Calculated properties

## ScZrTi₆N₈ (Fm3̄m)
r²SCAN results
cell volume V: 644.5 Å³
number of atoms in the cell: 64

## HfIr3B2 (P6/mmm)
r²SCAN results
unit-cell volume: 76.98 Å³
number of atoms in the cell: 6
volume per atom: 12.83 Å³

## Ho4Zr3O12 (P-1)
r2SCAN+rVV10 results
volume of the unit cell: 246.0 Å³
number of atoms in the cell: 19

## Fe2Cr3S6 (P31m)
PBE results
unit-cell volume (Z = 1): 185.9 Å³

## Mo₃N₄ (P3̄1m)
r²SCAN results
unit cell volume: 225.1 Å³
number of atoms in the cell: 21

## Ni2TiSiO6 (Pna21)
r2SCAN+U results
unit cell volume (Z = 4): 407.6 Å³

## Ag₂POF₅ (Imm2)
SevenNet-0 (machine-learned potential) results
unit cell volume: 302.7 Å³
number of formula units Z: 2

## HfZr₇O₁₂S₄ (P222₁)
r²SCAN results
volume of the conventional unit cell: 598.1 Å³
number of formula units Z: 2

## Ca₂Ge (Pnma)
r²SCAN results
cell volume: 332.6 Å³
number of formula units Z: 4

## Ag2CuSbS4 (I-42m)
r²SCAN results
volume of the conventional unit cell (16 atoms): 358.0 Å³

## Be₅STe₄ (R3m)
HSE06 results
volume of the unit cell (hexagonal axes): 620.4 Å³
number of atoms in the cell: 30

## LiCu₂F₅ (Cmcm)
r²SCAN results
conventional cell volume: 382.1 Å³
number of atoms in the cell: 32
volume per atom: 11.94 Å³